amorphous germanium-tellurium-sulfur (38 at.% Ge, 30 at.% Te and 32 at.% S) / r²SCAN+rVV10 (remark: a learned potential made the glass) / density (d): 4.321 g cm⁻³ / Young's modulus: 22.997 GPa / mean coordination number (MCN): 2.743 / mean bond length ⟨d⟩: 2.457 Å / formation energy per atom: -0.103 eV atom⁻¹
a-Ga-In-Sn-Zn-O (cation ratio Ga:In:Sn:Zn = 31:29:21:19) / r²SCAN with HSE06's shift (remark: a learned potential made the glass) / refractive index at 633 nm: 2.034
LiCaCeCl6 in P-31c / r²SCAN+U / ⟨q_Bader⟩(Li): 0.92 e / ⟨q_Bader⟩(Ca): 1.63 e / ⟨q_Bader⟩(Ce): 2.12 e / ⟨q_Bader⟩(Cl): -0.78 e
Al(SO4)(OH) in C2/c, p-type carriers / r²SCAN + spin-orbit coupling / Seebeck coefficient at 300 K and a carrier concentration of 1e+18 cm⁻³: 716 uV/K / Seebeck coefficient at 300 K and a carrier concentration of 1e+19 cm⁻³: 518 uV/K / Seebeck coefficient at 300 K and a carrier concentration of 1e+20 cm⁻³: 321 uV/K / Seebeck coefficient at 300 K and a carrier concentration of 1e+21 cm⁻³: 136 uV/K
Rb3AmV2O8 in P-3m1 / DFT (r2SCAN) / ab-plane hole mass: 4.5 m0
Fe2Pd8Te in C2/m / DFT (r2SCAN) / modulus of rigidity (G): 39.6 GPa / Young's modulus: 110 GPa / Poisson's ratio (μ): 0.38 / theoretical density: 10.8 g cm⁻³ / hydrostatic bulk modulus: 156 GPa / elastic anisotropy index Aᵁ: 1.1
RbBaNbO4 in Pnma / DFT (r2SCAN) / magnetic moment: 0.0 μB per atom
RuSi4P4 in P1 / DFT (r2SCAN) / ruthenium 4d occupation number per atom: 7.6 / Ru 4d-band center vs. VBM (occupied states): -1.95 eV / silicon 3p occupation number per atom: 2.5 / phosphorus 3p occupation number per atom: 3.6 / P 3p-band center vs. VBM (occupied states): -3.83 eV
La2RuSn4 in Amm2, 119Sn nuclear gamma resonance (NGR) spectrum / DFT (r2SCAN) / average Mössbauer isomer shift (IS) referenced to CaSnO3 or SnO2: 2.03 mm/s
sinoite (Si2N2O), carbon dopant on a nitrogen site neighboring a carbon dopant on a nitrogen site (C_N–C_N) / hybrid DFT (HSE06) / metastable (+2/+1) charge transition level above the VBM: 0.84 eV / metastable (+2/+1) charge transition level below the CBM: 5.77 eV / metastable (+1/0) charge transition level above the VBM: 0.37 eV / metastable (+1/0) charge transition level below the CBM: 6.23 eV
BiCdSe2I in C2/m / HSE06 + spin-orbit coupling / intrinsic Seebeck coefficient at 900 K: -340 uV/K
Sc2Te3 in P-1 / r²SCAN+rVV10 / ΔE_hull: 0.0 meV/atom / atomisation energy per atom: 4.63 eV atom⁻¹ / theoretical density: 5.27 g cm⁻³ / energy of formation including the spin-orbit interaction: -1.434 eV atom⁻¹ [experimental value: Sc2Te3 (hexagonal): density 5.29 g/cm³ (298 K); Sc2Te3 (phase not stated): cohesive energy 4.38 eV per atom (heats of formation)]
Ni3Se4 in R-3m / r²SCAN+rVV10 / optical reflectivity R at 450 nm: 57 % / optical reflectivity R at 550 nm: 64 % / optical reflectivity R at 633 nm: 70 % / optical reflectivity R at 650 nm: 69 %
cubic Fe(110)/rhombohedral Al2O3(0001) contact, fit 2 / r²SCAN+rVV10 with HSE06 band edges (remark: this method failed a lab check: a barrier's change between two metals on one substrate) / Schottky barrier Φ_n: 4.41 eV / Schottky barrier Φ_p: 3.78 eV
CaAuIn3 in P21/m / DFT (r2SCAN) / width of the hyperbolic region: 0.00 eV / average interband ε₂ between 800 and 2500 nm: 45
Zr3N4 in C2/m / DFT (r2SCAN) / theoretical density: 5.75 g cm⁻³ / atomisation energy per atom: 6.97 eV atom⁻¹ [experimental value: Zr3N4 (cubic (c-Zr3N4), I-43d): density 7.15 g/cm³]